Compound, Symmetry, Theory, Remark, Result
AlNbF8, Amm2, r2SCAN+D3(BJ), doubtful: two programs disagree under rev-vdW-DF2, unit cell volume (Z = 2) 257.5 Å³
palladium telluride (Pd3Te2), R32, r2SCAN, -, "unit cell volume (hexagonal axes, Z = 3) 323.1 Å³"